tetragonal CaPdZnSn2 intermetallic (space group I-4m2, no. 119)
functional: r2SCAN
resistivity times mean free path along worst axis: 17.4 ×10⁻¹⁶ Ω m²

monoclinic rubidium calcium copper hydride (RbCaCuH4) (space group P21/m, no. 11)
functional: r2SCAN
nearest neighbours (Cu–H): 1.61 Å
nearest neighbours (Ca–H): 2.38 Å
nearest neighbours (Rb–H): 2.82 Å

monoclinic Cd4Cu2S5O (space group C2/m, no. 12), at 7.5 GPa
functional: PBEsol+DMFT
largest lasting moment of a d shell in the paramagnet: 0.024 μB
largest instantaneous moment of a d shell: 0.544 μB
mass enhancement of the quasiparticles: 1.024

orthorhombic Sr3SnAt2 (space group Immm, no. 71)
functional: HSE06
computed least direct gap: 0.33 eV
computed band gap with spin-orbit coupling: 0.29 eV
computed least direct gap with spin-orbit coupling: 0.29 eV